Calculated properties

According to r²SCAN, Cd2Pb4S3Se3 in C2/m, no. 12 (+2.25% strain along [010], no Poisson relaxation) has a lowest optical phonon at the zone centre (negative if imaginary) of -40.39 cm⁻¹.

At the HSE level, Cd5NiTi2 in I4/mmm, no. 139 shows a lowest optical phonon at the zone centre (negative if imaginary) of 80.16 cm⁻¹.